First-principles data

When ZnBe₄Li (F4̄3m) is calculated with r²SCAN, the magnetic moment is 0.00 μB/formula unit. When BeCuLiSi (F4̄3m) is calculated with r²SCAN, the total spin moment per formula unit is 0.00 μB. We ran r2SCAN+U on NaPuSnCl6 (P-31c) and found that its magnetic moment per formula unit is 5.00 μB. We ran r²SCAN on AlO₂H (P2₁/m) and found that its total magnetic moment is 0.00 μB/formula unit. When ZnMgO₂ (P3m1) is calculated with r²SCAN, the total spin moment is 0.00 μB per formula unit. We ran GGA-PBE on Mn₂Y₃Li₂Te₈ (R3̄m) and found that its magnetic moment is 9.0 μB/formula unit. We ran revTPSS on Mo₃NbB₅ (Cmcm) and found that its net moment is 0.00 μB per formula unit. When TiPb₂GeO₆ (P4mm) is calculated with HSE06, the net magnetic moment per formula unit is 0.00 μB. When Al₂CoCs₂O₅ (R3̄m) is calculated with r2SCAN+U, the net magnetic moment is 0.00 μB per formula unit. When Rb₃BS₃ (P2₁/c) is calculated with r²SCAN, the total magnetic moment per formula unit is 0.00 μB. We ran r²SCAN on NiP (Pbca) and found that its net moment per formula unit is 0.00 μB. When Ti₂Se₃ (R3̄) is calculated with r²SCAN, the magnetic moment is 0.81 μB per formula unit. We ran LDA on ilmenite-type MnSnO3 (R-3) and found that its total magnetic moment is 0.00 μB per formula unit. When VTaO4 (Cmmm) is calculated with GGA-PBEsol (remark: other calculations of this phase find no net moment), the total magnetic moment per formula unit is 1.95 μB. We ran HSE06 on K₇As₃ (P6̄m2) and found that its total spin moment per formula unit is 0.00 μB. We ran r2SCAN+rVV10 on CrB-type CoTh and found that its magnetic moment per formula unit is 0.00 μB. When C2F4 (P21/c) is calculated with r2SCAN+rVV10, the net moment is 0.00 μB per formula unit. We ran r2SCAN+rVV10 on Bi₃In₄As (Pm3̄m) and found that its magnetic moment is 0.00 μB/formula unit. We ran r²SCAN on Ti₃ZrSi₄ (Pmmn) and found that its magnetic moment is 0.00 μB/formula unit. We ran GGA-PBEsol on Cu₄Co (R3̄m) and found that its magnetic moment is 1.51 μB per formula unit. When TiP₂ (Pnma) is calculated with r²SCAN, the net moment is 0.00 μB/formula unit. We ran r²SCAN on CaSr₃O₄ (Pm3̄m) and found that its net moment per formula unit is 0.00 μB. When CoRu₃Mo₃ (R3m) is calculated with LDA (remark: another spin order may be lower), the magnetic moment is 0.56 μB/formula unit. When Sc2Cr2Se3S3 (R3) is calculated with r2SCAN+rVV10, the magnetic moment per formula unit is 6.0 μB.